At the DFT (PBEsol) level, BaCdNH (P63mc) shows an E_onset (α = 10 μm⁻¹) of 2.390 eV, a reflectance R at λ = 589 nm of 29.46 %, a RI at 589 nm of 3.348, an absorption index k at 589 nm of 0.283 and an absorption index k at 193 nm of 1.416.